DFT results

Within r2SCAN+U, Li₂Co(PO₄)F (Pnma) is found to have an energy above hull of 0.0 meV/atom and a density of 3.44 g/cm³.
the Sc₀.₈Zr₀.₂O₀.₉₇N₀.₄₂/4H-SiC interface was studied in dielectric-dependent PBE0 (remark: a learned potential made the glass), where its computed insulator gap equals 4.005 eV.
Within r²SCAN, MgMoO4 (Cmcm) (at 300 K) is found to have a median free path (heat carriers) of 23 nm, a median speed (heat carriers) of 3.0 km/s and a median lifetime (heat carriers) of 7.9 ps.
Within r²SCAN, Sr2Mg3Cu2 (C2/m) is found to have a states at the Fermi level of 0.49 per eV per atom.
Within r2SCAN+rVV10, Fr₂NiSe₂ (Immm) is found to have a distance to the next valence band of 0.53 eV.
Within r2SCAN shifted to the HSE06 gap, K2PdH6 (Fm-3m) is found to have a refractive index at long wavelengths of 1.77, an electronic permittivity of 3.12, a refractive index at 589 nm of 1.82, a Abbe number of 19, an onset of direct absorption at 1 per μm of 4.54 eV and a computed onset above band gap of 0.14 eV.
HfNb₂Si₂C₅ (P3m1) was studied in MS-PBEl, where its energy of formation equals 0.0 eV/atom.
Within r2SCAN+rVV10, ordered Hf₀.₇₅Zr₀.₂₅S₂ (R3̄m) (absolute temperature 300 K) is found to have a median speed (heat carriers along the worst direction) of 1.5 km/s and a median lifetime (heat carriers along the worst direction) of 48 ps.
Within r²SCAN, EuFCl (P4/nmm) (-1% uniaxial strain along [001]) is found to have a largest spin moment on one atom of 6.597 μB, an energy relative to the unstrained cell of 0.388 meV/atom and a uniaxial stress, positive in tension of -0.520 GPa.
Within r²SCAN, Co₃NiPt₅ (I4mm) is found to have a density of 16.54 g/cm³, an energy above competing phases of 5 meV/atom, a cohesive energy of 5.39 eV/atom and a states at Fermi level of 0.85 per eV per atom.
C₇H₇Cl₂NO₂S (P1̄) was studied in r2SCAN+rVV10, where its energy above hull equals 289 meV/atom, its cohesive energy equals 4.59 eV/atom and its density equals 1.80 g/cm³.
MnPd₉Cu₂ (P4/mmm) was studied in r²SCAN, where its states at the Fermi level equals 0.85 per eV per atom.
Electrons in HoCuGe (P63/mmc) was studied in HSE, where its Seebeck coefficient at 300 K (doping 1e+18 per cm³) equals -12 μV/K, its Seebeck coefficient at 300 K (doping 1e+19 per cm³) equals -12 μV/K, its Seebeck coefficient at 300 K (doping 1e+20 per cm³) equals -12 μV/K and its Seebeck coefficient at 300 K (doping 1e+21 per cm³) equals -12 μV/K.
The (11-21) surface of CdI2-type TiCl2 (P-3m1) (ending in Cl over Ti, from the bulk band edges) was studied in HSE, where its surface ionization energy equals 5.0 eV.
Zr₂TiCu (P4/mmm) was studied in r²SCAN, where its elastic constant (C11) equals 179 GPa, its elastic constant (C12) equals 60.6 GPa, its elastic constant (C13) equals 94.7 GPa, its elastic constant (C33) equals 153 GPa, its elastic constant (C44) equals 64.1 GPa and its elastic constant (C66) equals 38.0 GPa.
Within r²SCAN, La₂YAu (P4mm) is found to have a states at the Fermi level per eV per atom of its element (La 5d) of 0.93, a states at the Fermi level per eV per atom of its element (La 4f) of 0.10, a states at the Fermi level per eV per atom of its element (Y 4d) of 0.72 and a states at the Fermi level per eV per atom of its element (Au 5d) of 0.078.